powellite (MoCaO4), Ca self-interstitial (Ca_i)
functional: r²SCAN with HSE06 band edges
remark: further charges may be stable
unpaired-electron count n_unp at a net charge of +2: 0.00
unpaired-electron count n_unp at a net charge of +1: 1
unpaired-electron count n_unp at a net charge of 0: 2

TiPdO4 in I4_1md, no. 109, Ni substitutional on Ti (Ni_Ti)
functional: r²SCAN with HSE06 band edges
remark: further charges may be stable
unpaired-electron count n_unp at a net charge of 0: 0.00
unpaired-electron count n_unp at a net charge of -2: 2

AgMgVO4 in Pnma, V vacancy
functional: r²SCAN with HSE06 band edges
remark: further charges may be stable
unpaired-electron count n_unp at a net charge of +3: 0.00
unpaired-electron count n_unp at a net charge of +2: 1
unpaired-electron count n_unp at a net charge of +1: 4
unpaired-electron count n_unp at a net charge of -2: 3
unpaired-electron count n_unp at a net charge of -4: 1
unpaired-electron count n_unp at a net charge of -5: 0.00

Tl3BS3 in P2_1/m, no. 11, S antisite on the Tl site (S_Tl), crystallographic site 4f, (x, y, z) = (0.28, 0.55, 0.67)
functional: r²SCAN with HSE06 band edges
remark: further charges may be stable
unpaired-electron count n_unp at a net charge of +1: 0.00
unpaired-electron count n_unp at a net charge of 0: 1

TiHf3O8 in I-42m, no. 121, Nb substitutional on Hf (Nb_Hf), crystallographic site 4d, (x, y, z) = (0, 0.5, 0.25)
functional: r²SCAN with HSE06 band edges
remark: further charges may be stable
unpaired-electron count n_unp at a net charge of +1: 0.00
unpaired-electron count n_unp at a net charge of 0: 1
unpaired-electron count n_unp at a net charge of -1: 2

Zn2CdS3 in Cc, no. 9, Zn self-interstitial (Zn_i)
functional: r²SCAN with HSE06 band edges
unpaired-electron count n_unp at a net charge of +2: 0.00
unpaired-electron count n_unp at a net charge of +1: 1
unpaired-electron count n_unp at a net charge of 0: 0.00

Y3LuO6 in C2, no. 5, N substitutional on O (N_O), Wyck. 4c, x/a = 0.14, y/b = 0.38, z/c = 0.26
functional: r²SCAN with HSE06 band edges
remark: further charges may be stable
unpaired-electron count n_unp at a net charge of +3: 2
unpaired-electron count n_unp at a net charge of +2: 1
unpaired-electron count n_unp at a net charge of 0: 1
unpaired-electron count n_unp at a net charge of -1: 0.00

DyCsS4 in P4/nbm, no. 125, Br substitutional on S (Br_S)
functional: r²SCAN+rVV10 with HSE06 band edges
unpaired-electron count n_unp at a net charge of +1: 0.00
unpaired-electron count n_unp at a net charge of 0: 1
unpaired-electron count n_unp at a net charge of -1: 0.00

MoTe2 in P-6m2, no. 187, N substitutional on Te (N_Te), 2h (1/3, 2/3, z) site with z = 0.08
functional: r²SCAN+rVV10 with HSE06 band edges
unpaired-electron count n_unp at a net charge of +1: 0.00
unpaired-electron count n_unp at a net charge of 0: 1
unpaired-electron count n_unp at a net charge of -1: 0.00

KBOF2 in P2_1/c, no. 14, Ba substitutional on K (Ba_K), Wyckoff 4e, x = 0.35, y = 0.72, z = 0.85
functional: r²SCAN with HSE06 band edges
remark: further charges may be stable
unpaired-electron count n_unp at a net charge of +1: 0.00
unpaired-electron count n_unp at a net charge of 0: 1

BaAuSF in Cmme, Au on Ba's site
functional: r²SCAN with HSE06 band edges
remark: further charges may be stable
unpaired-electron count n_unp at a net charge of -1: 0.00
unpaired-electron count n_unp at a net charge of -2: 1
unpaired-electron count n_unp at a net charge of -3: 0.00

InAl3Sb4 in P-43m, interstitial Al
functional: r²SCAN+rVV10 with HSE06 band edges
remark: further charges may be stable
unpaired-electron count n_unp at a net charge of +3: 0.00
unpaired-electron count n_unp at a net charge of +2: 1
unpaired-electron count n_unp at a net charge of +1: 0.00